First-principles data

Compound	Symmetry	Case	Functional	Remark	Result
PbNbO$_3$	Pm$\bar{3}$m	-	MACE-MPA-0 (machine-learned potential)	-	volume 14.0 Å³ per atom
PdP2	C2/c	O on P's site, in the growth that favours it most	r2SCAN with HSE06 band edges	-	formation energy with Fermi level at valence band top (charge +1) 1.71 eV; formation energy with Fermi level at valence band top (charge -1) 3.25 eV
SrCo2V2O8	I41cd	at 300 K	r2SCAN+U	-	lattice thermal conductivity 1.7 W/(m K); isotopically pure lattice thermal conductivity 1.7 W/(m K); lattice thermal conductivity in 100 nm grains 1.5 W/(m K); lattice thermal diffusivity 0.66 mm²/s; isochoric heat capacity 2.57 MJ/(m³ K); heat capacity weighted anharmonic linewidth percent of frequency 3.2
Y$_2$MgIn	P4/mmm	-	r²SCAN	-	resistivity times mean free path along worst axis 31.1 ×10⁻¹⁶ Ω m²
Zr$_4$TaN$_4$	I4/m	-	SCAN	-	volume 12.9 Å³ per atom
MgV$_2$O$_2$(BO$_3$)	Pbam	-	r2SCAN+U	-	energy above hull 0.0 meV/atom; density 4.14 g/cm³
Ca$_2$ZrTiSi$_2$O$_{10}$	P$\bar{1}$	conduction electrons	r2SCAN with spin–orbit coupling	The electrons are so heavy that they may hop rather than move in bands, which the calculation assumes	Seebeck coefficient at 900 K (doping 1e+18 per cm³) -792 μV/K; Seebeck coefficient at 900 K (doping 1e+19 per cm³) -594 μV/K; Seebeck coefficient at 900 K (doping 1e+20 per cm³) -395 μV/K; Seebeck coefficient at 900 K (doping 1e+21 per cm³) -191 μV/K
LaBiO$_2$S	P3m1	-	HSE06	-	theoretical band gap 3.49 eV
monolayer BiTeCl stacked on monolayer PbI$_2$	-	-	r2SCAN+rVV10	-	binding energy 8.28 meV/Å²; spacing 3.49 Å; interface dipole 0.0151 eV
MgMnSnF$_6$	P312	-	r2SCAN+U	-	electrons per atom (filled shells, Mn 3d) 5.1; band centre from the valence band top (filled shells, Mn 3d) -2.09 eV; electrons per atom (filled shells, Sn 5s) 1.9; band centre from the valence band top (filled shells, Sn 5s) -3.76 eV; electrons per atom (filled shells, Sn 5p) 0.6; band centre from the valence band top (filled shells, Sn 5p) -5.34 eV
beta-bismuth tetratitanate	-	+2% (001) biaxial strain, out-of-plane dimension fixed	PBEsol	-	lowest optical phonon at the zone centre (negative if imaginary) -61.80 cm⁻¹
HfSiO$_4$(110) [I4$_1$/amd]/WC(10$\bar{1}$1) [P$\bar{6}$m2] stack	-	-	r2SCAN+rVV10	this method missed its lab check	static permittivity of the film's bulk crystal along the normal 11.4; electronic permittivity of the film's bulk crystal along the normal 3.66